Crystal, Space group, Functional, Remark, Result
K2PdAs2, Cmcm, r2SCAN with spin–orbit coupling, "The undoped crystal's own electrons and holes change the coefficient by 10 μV/K or more up to 10¹⁸ per cm³ at 600 K and up to 10¹⁹ at 900 K, and the second set's often at heavier doping and lower temperature too. Those values hang on the gap, and on giving electrons and holes the same relaxation time. r2SCAN usually makes a gap too narrow. HSE06 gives these bands a gap of 1.53 eV", "intrinsic a-axis conductivity per unit relaxation time (σa/τ) at T = 600 K 0.0090 ×10¹⁸ per Ω m s; intrinsic a-axis conductivity per unit relaxation time (σa/τ) at T = 900 K 0.20 ×10¹⁸ per Ω m s; σb/τ (undoped, 600 K) 0.00067 ×10¹⁸ per Ω m s; σb/τ (undoped, 900 K) 0.017 ×10¹⁸ per Ω m s; undoped conductivity σ along lattice vector c divided by scattering time τ at 600 K 0.014 ×10¹⁸ per Ω m s; undoped conductivity σ along lattice vector c divided by scattering time τ at 900 K 0.33 ×10¹⁸ per Ω m s"
monoclinic In4S4Si, Cc, r2SCAN with spin–orbit coupling, "The undoped crystal's own electrons and holes change the coefficient by 10 μV/K or more up to 10¹⁸ per cm³ at 900 K, and the second set's often at heavier doping and lower temperature too. Those values hang on the gap, and on giving electrons and holes the same relaxation time. r2SCAN usually makes a gap too narrow. HSE06 gives these bands a gap of 1.18 eV", intrinsic σ/τ at 600 K 0.00073 ×10¹⁸ per Ω m s; intrinsic σ/τ at 900 K 0.029 ×10¹⁸ per Ω m s